Y2Rh3In (P-3m1)
functional: DFT-r2SCAN
electric field gradient (EFG) Vzz at indium nuclei: -0.50 ×10²¹ V/m²
electric field gradient asymmetry η at the indium nucleus: 0.00
In NQCC (absolute value): 9.30 MHz
position of the highest-frequency peak in the indium NQR spectrum: 1.55 MHz